DFT results

## I4_1/amd TiO2 (112)/I4/mmm BaO2 (001) heterojunction
r2SCAN+rVV10 with HSE06 band edges results
valence band step from the substrate to the film: -2.42 eV
conduction band step from the substrate to the film: -2.69 eV